First-principles data

With r2SCAN, we obtain for K2Li2SrNiAs2S2 (Pmma) a magnetic moment of 0.00 μB per formula unit.